Simulation summary

Task: estimate the vdW-DF-cx result for cubic Laves phase Ni<sub>2</sub>Sc.
Answer: conventional cell volume 318.2 Å³ and number of atoms in the cell 24

Task: estimate the r2SCAN+rVV10 result for Nb4NiP in P4/mcc.
Answer: unit cell volume (Z = 2) 185.9 Å³

Task: estimate the r²SCAN result for ScHfPt2 in Fm-3m.
Answer: unit cell volume (16 atoms) 288.0 Å³

Q: What does PBE+D3 give for CsSrI3 in Pm-3m?
A: The unit cell volume is 258.4 Å³ and the number of formula units Z is 1.